Calculated properties

ordered Rb₀.₅Li₀.₅Au (P4/mmm) / BLYP / volume of the conventional unit cell (4 atoms) 102.1 Å³
blue gold (In₂Au) / BEEF-vdW / conventional cell volume (12 atoms) 316.0 Å³
PtTaSr (P4/nmm) / MS0 / cell volume (6 atoms) 152.5 Å³ / volume per atom 25.42 Å³
NiCo₃Ta₈ (P422) / DFT (PBE) / volume of the unit cell (12 atoms) 187.2 Å³
Ga₃Zn (Cmmm) / r2SCAN meta-GGA / cell volume 134.9 Å³ / number of atoms in the cell 8
Hf₆CO₂ (P-31m) / HSE06 hybrid DFT / volume of the unit cell (9 atoms) 140.6 Å³
tetragonal perovskite RbTaO3 (P4mm) / r2SCAN meta-GGA / unit cell volume 66.45 Å³ / number of atoms in the cell 5
SrNa₂SiS₄ (I-42m) / PET-MAD-S 1.6 (machine-learned potential) / unit-cell volume (16 atoms) 375.0 Å³ / volume per atom 23.44 Å³